First-principles data

Q: What does r2SCAN give for tetragonal Sr4Mg intermetallic (I4/mmm, #139)?
A: The volume of the conventional unit cell is 491.4 Å³, the number of atoms in the cell is 10 and the volume per atom is 49.14 Å³.